an InAlCl4(001) slab (Pnma) (top layer 2 Cl, then In, Al and Cl, from the bulk band edges) was studied in r2SCAN+rVV10, where its surface EA equals 2.4 eV. Within r²SCAN, V12ZnSn3 (Pmmm) is found to have a normalized volume derivative of the magnetic moment, (V/M)(dM/dV) of 2.36 and a K of 119 GPa. SiAsS (P-1) (uniaxially strained by +2.4% along [100]) was studied in HSE06+D3, where its calculated smallest direct gap equals 2.636 eV, its total energy per atom referenced to zero strain equals 0.858 meV/atom and its uniaxial stress (tension positive) equals 0.570 GPa. Within r2SCAN+rVV10, the Sr3BiN (110)/cubic CdSe (110) interface is found to have a W_sep of 1.21 J/m2 and a shortest nearest-neighbour distance across the interface of 2.11 angstrom. Within r2SCAN+U, ZnMn2GeO6 (R3) is found to have an occupation n_3d per Zn atom of 9.9, a barycentre of the filled part of the Zn 3d band referenced to the valence band edge E_v of -5.79 eV, an occupation n_3d per Mn atom of 5.0, a barycentre of the filled part of the Mn 3d band referenced to the valence band edge E_v of -3.83 eV, an occupation n_4s per Ge atom of 0.6 and a barycentre of the filled part of the Ge 4s band referenced to the valence band edge E_v of -8.75 eV. Within r²SCAN, Tm6IO12 (R-3) is found to have a formation energy relative to the convex hull of 0.0 meV/atom, a volumetric mass density of 8.90 g/cm^3 and a formation energy per atom including spin-orbit coupling of -3.256 eV/atom. Cs2UO4 (I4/mmm) (biaxial ε_∥ = +1.5%, (001) plane) was studied in r²SCAN, where its frequency of the lowest Γ-point optical mode (negative values denote imaginary frequencies) equals 65.82 cm⁻¹, its mean clamped-ion dielectric constant equals 3.777, its long-wavelength index of refraction (isotropic average) equals 1.943 and its birefringence n_∥ − n_⊥ relative to the optic axis equals -0.221. IrAg2CuAl4 (P3m1) was studied in PBEsol, where its frequency of the lowest Γ-point optical mode (negative values denote imaginary frequencies) equals 40.13 cm⁻¹.